Simulation summary

With PBE0, we obtain for KAtF6 (Fm-3m) a magnetic moment of 0.00 μB/formula unit.
With r2SCAN meta-GGA, we obtain for CoCuGe2 (P21) a magnetic moment of 0.00 μB/formula unit.